First-principles data

Be2CuBS4 (space group I-4, #82), temperature: 300, bands: hse06, carriers: holes, doping: 19
functional: phonons at Γ and the response to a field (r2SCAN)
zero-frequency dielectric constant ε(0) given to AMSET: 8.2
effective phonon energy for polar optical scattering: 75 meV